DFT results

crystal  space group  functional  γ (r2SCAN) [mJ/(mol K²)]
AuAs2  C2/c  r2SCAN with the coupling to phonons  4.89